First-principles data

Task: estimate the r2SCAN result for ZnRh2Ba (R-3m).
Answer: ΔE_hull 0.0 meV per atom, cohesive energy per atom 3.95 eV/atom, density of states at the Fermi level 0.54 per eV per atom, unenhanced Sommerfeld coefficient γ 5.08 mJ/(mol K²) and D_calc 7.21 g cm⁻³